orthorhombic VAcCeN4 in Cmcm
functional: DFT (r2SCAN)
ε2^inter(3 eV): 10
ε2^inter(5 eV): 5.2

Ca2AuIn in P4/mmm
functional: DFT (r2SCAN)
ε2^inter(0.5 eV): 79
ε2^inter(0.75 eV): 46
ε2^inter(1 eV): 23
ε2^inter(1.25 eV): 11
ε2^inter(1.5 eV): 8.2
ε2^inter(2 eV): 5.8